{"compound": "TaCrCN", "space_group": "Pmm2", "method": "DFT-PBEsol", "unit cell volume [Å³]": 38.18, "number of formula units Z": 1, "volume per atom [Å³]": 9.544}
{"compound": "Ba2C", "space_group": "No. 12", "method": "DFT-r2SCAN", "cell volume (Z = 2) [Å³]": 229.4, "volume per atom [Å³]": 38.24}
{"compound": "NbRuMo", "space_group": "No. 156", "method": "SevenNet-l3i5 (machine-learned potential)", "unit cell volume (Z = 1) [Å³]": 47.94}
{"compound": "YFe2Si2", "space_group": "No. 139", "method": "DFT-r2SCAN", "cell volume V [Å³]": 156.0, "number of atoms in the cell": 10, "volume per atom [Å³]": 15.60}
{"compound": "Ca6La3AlGa2N3", "space_group": "No. 12", "method": "DFT-r2SCAN", "volume of the unit cell (Z = 2) [Å³]": 721.4}
{"compound": "HfNi5Pt5ZnAl8", "space_group": "No. 82", "method": "DFT-r2SCAN", "unit cell volume (40 atoms) [Å³]": 543.2}
{"compound": "VPo2", "space_group": "No. 12", "method": "r²SCAN+rVV10", "cell volume [Å³]": 170.6, "number of atoms in the cell": 6}
{"compound": "BeZnSnGeP4", "space_group": "No. 39", "method": "DFT-HSE06", "volume of the unit cell (32 atoms) [Å³]": 640.0}
{"compound": "LaCo2Ge2", "space_group": "No. 139", "method": "DFT-r2SCAN", "volume of the conventional unit cell (Z = 2) [Å³]": 170.0, "volume per atom [Å³]": 17.00}
{"compound": "Ac3IrIn", "space_group": "No. 221", "method": "r²SCAN+rVV10", "unit cell volume [Å³]": 190.4, "number of atoms in the cell": 5}
{"compound": "C18H16O2", "space_group": "No. 14", "method": "r²SCAN+rVV10", "volume of the conventional unit cell [Å³]": 625.0, "number of formula units Z": 2}
{"compound": "Rb2HgBr", "space_group": "No. 63", "method": "r²SCAN+rVV10", "cell volume V (16 atoms) [Å³]": 670.7}
{"compound": "TiWMoAl", "space_group": "No. 216", "method": "DFT-r2SCAN", "unit cell volume [Å³]": 248.7, "number of atoms in the cell": 16}
{"compound": "Nb4Rh", "space_group": "No. 166", "method": "DFT-PBEsol", "conventional cell volume (hexagonal axes, 15 atoms) [Å³]": 249.6}
{"compound": "Li2FeI4", "space_group": "P-42m", "method": "r²SCAN+U+rVV10", "volume of the conventional unit cell (Z = 1) [Å³]": 241.3}
{"compound": "ReCd8Zn7Si16P32", "space_group": "C2", "method": "DFT-r2SCAN", "cell volume V (128 atoms) [Å³]": 2565, "volume per atom [Å³]": 20.04}
{"compound": "KYIn2I2Cl4", "space_group": "No. 1", "method": "BEEF-vdW", "conventional cell volume (10 atoms) [Å³]": 397.2, "volume per atom [Å³]": 39.72}
{"compound": "HfZrC2", "space_group": "P4/mmm", "method": "DFT-PBE", "cell volume [Å³]": 51.21, "number of formula units Z": 1}
{"compound": "Bi8S9", "space_group": "No. 166", "method": "rVV10", "conventional cell volume (hexagonal axes) [Å³]": 1422, "number of formula units Z": 3}
{"compound": "Cd4SSeTe2", "space_group": "No. 82", "method": "PET-MAD-S 1.6+D3(BJ) (machine-learned potential)", "unit cell volume [Å³]": 486.0, "number of formula units Z": 2, "volume per atom [Å³]": 30.37}
{"compound": "AlAsO4", "space_group": "F-43m", "method": "OFR2", "unit cell volume [Å³]": 484.7, "number of atoms in the cell": 24}
{"compound": "Ir12CoRu2", "space_group": "No. 87", "method": "DFT-r2SCAN", "unit cell volume [Å³]": 420.3, "number of formula units Z": 2}
{"compound": "HfMn6Ge6", "space_group": "No. 191", "method": "DFT-r2SCAN", "cell volume [Å³]": 182.5, "number of atoms in the cell": 13}
{"compound": "Cd2STe", "space_group": "No. 156", "method": "PW91", "unit cell volume [Å³]": 123.0, "number of formula units Z": 1, "volume per atom [Å³]": 30.75}
{"compound": "Rb2LiLaH5", "space_group": "No. 129", "method": "DFT-PBE", "unit cell volume (Z = 2) [Å³]": 327.2}
{"compound": "HfTiW2Si2", "space_group": "Amm2", "method": "MACE-MPA-0 (machine-learned potential)", "cell volume [Å³]": 186.6, "number of atoms in the cell": 12}
{"compound": "Cs2WF4Cl2", "space_group": "P4/mmm", "method": "PET-MAD-S 1.6 (machine-learned potential)", "remark": "doubtful: it relaxed to a cell whose proportions differ from the given one's by over 8%", "conventional cell volume [Å³]": 204.7, "number of atoms in the cell": 9}
{"compound": "TaNbP2", "space_group": "No. 44", "method": "DFT-PBE", "unit cell volume [Å³]": 382.3, "number of formula units Z": 6}
{"compound": "wurtzite BP", "method": "r²SCAN+D4", "unit cell volume (Z = 2) [Å³]": 46.20}
{"compound": "HgCdTe2", "space_group": "No. 122", "method": "r²SCAN+rVV10", "unit-cell volume [Å³]": 554.6, "number of formula units Z": 4}
{"compound": "BaSrCuGa", "space_group": "R3m", "method": "r²SCAN+rVV10", "conventional cell volume (hexagonal axes) [Å³]": 417.5, "number of atoms in the cell": 12}
{"compound": "NaAlSe2", "space_group": "No. 164", "method": "SevenNet-0+D3(BJ) (machine-learned potential)", "unit-cell volume (4 atoms) [Å³]": 82.35, "volume per atom [Å³]": 20.59}